First-principles data

Crystal	Symmetry	Method	Free-carrier plasma frequency [eV]	rms Fermi velocity ⟨v_F²⟩^(1/2) [×10⁵ m/s]	λ × ρ<sub>0</sub> [×10⁻¹⁶ Ω m²]	Lowest plasma frequency ω<sub>p</sub> [eV]	Largest principal value of ω<sub>p</sub> [eV]	Product of bulk resistivity and mean free path (ρ<sub>0λ</sub>) along the optimal axis [×10⁻¹⁶ Ω m²]
Pr<sub>3</sub>Zn<sub>11</sub>	Immm	r²SCAN	3.32	4.27	22.0	2.68	4.06	15.2
Ti<sub>2</sub>Ta<sub>2</sub>C<sub>3</sub>	C2/m	r²SCAN	2.87	3.69	24.2	2.66	3.16	21.4
YCo<sub>5</sub>Ga<sub>7</sub>	Imm2	r²SCAN	3.36	3.76	19.4	2.89	3.86	15.3
TiPd<sub>5</sub>Cu<sub>2</sub>	I4/mmm	r²SCAN	2.70	3.77	31.9	2.37	3.26	25.0